Simulation summary

Q: What does rev-vdW-DF2 give for MoSiGe (P3212) (+1.5% biaxial strain in the (0001) plane)?
A: The atomic volume is 14.9 Å^3/atom.